First-principles data

- BaAgAuSb₂ (P4/nmm): r2SCAN+rVV10 average volume of barium atoms by Bader partitioning 27.3 Å³, average volume of silver atoms by Bader partitioning 22.4 Å³, average volume of gold atoms by Bader partitioning 26.4 Å³, average volume of antimony atoms by Bader partitioning 28.4 Å³